Calculated properties

K2AgPbF6 (potassium silver lead fluoride) in P21/c was studied in DFT-r2SCAN, where its N_4d(EF) of Ag in states/(eV·Ag atom) equals 0.53, its N_6s(EF) of Pb in states/(eV·Pb atom) equals 0.41, its N_6p(EF) of Pb in states/(eV·Pb atom) equals 0.013 and its N_2p(EF) of F in states/(eV·F atom) equals 0.14.
Ca2MgPt3Zn4 intermetallic in P-4m2 was studied in DFT-r2SCAN, where its spectral width of the indefinite-permittivity range equals 0.00 eV and its mean interband ε″ (800–2500 nm) equals 46.